| Compound | Space group | Case | Theory | ΔE_sub [eV] |
|---|---|---|---|---|
| magnesium nickel oxide Mg2Ni3O8 | C2/m, #12 | N(O) defect (next to 1 Mg and 2 Ni), 1 out of 16 | r²SCAN+rVV10 | 3.43 |